Simulation summary

Calculations on BaPt$_2$Ge$_2$ [#12] with r2SCAN yield an unscreened Drude plasma frequency ħω_p of 3.00 eV, a minimum unscreened ħω_p over polarizations of 2.82 eV, a position of the lowest plasmon resonance of 12.24 eV, an α$_s$ (opaque sample) of 54 %, a visible transmittance T$_{vis}$ at a film thickness of 10 nm of 28 % and a width of the hyperbolic frequency range of 0.00 eV.
With r2SCAN, we obtain for Zr$_2$Ru$_6$C [#225] an unscreened Drude plasma frequency ħω_p of 5.34 eV, a position of the lowest plasmon resonance of 11.54 eV, an α$_s$ (opaque sample) of 40 %, a visible transmittance T$_{vis}$ at a film thickness of 10 nm of 22 % and an interband ε$_2$ averaged over 800–2500 nm of 39.